Calculations on Si(SO₄)₂ (C2/m, no. 12) with r2SCAN+rVV10 yield a volume of 11.8 Å³ per atom.
With DFT-r2SCAN, we obtain for RbFeSiO₄ (P312, no. 149) a volume of 16.0 Å³ per atom.
Calculations on K2Cu (P6/mmm) with LAK yield a volume of 37.5 Å³ per atom.
With DFT-HSE06, we obtain for Ho2C2Te (C2/c) a volume of 19.6 Å³ per atom.
With r2SCAN+rVV10, we obtain for RbNa₂PuI₆ (R3, no. 146) a volume of 42.2 Å³ per atom.
Calculations on Pb₂Sn₂S₃Se (R3m, no. 160) with MS-PBEl yield a volume of 26.7 Å³ per atom.
With DFT-r2SCAN, we obtain for Ag₅NpS₅ (C2/m, no. 12) a volume of 21.3 Å³ per atom.
Calculations on BaNiPu2S4 (Cmcm) with DFT-r2SCAN yield a volume of 23.2 Å³ per atom.
Calculations on Au₆Si₂O₇ (C2/m, no. 12) with DFT-r2SCAN yield a volume of 15.0 Å³ per atom.
Calculations on stannite Cu₂CdSiTe₄ with DFT-r2SCAN yield a volume of 28.0 Å³ per atom.
Calculations on Cs2Hg2Br2I3Cl (Pm) (-1.6% uniaxial strain along [001]) with SevenNet-0 (machine-learned potential) (remark: doubtful: it relaxed to a cell whose proportions differ from the given one's by over 8%) yield a volume of 49.7 Å³ per atom.
Calculations on BaLaMnF₇ (P2₁2₁2₁, no. 19) with r2SCAN+U yield a volume of 15.2 Å³ per atom.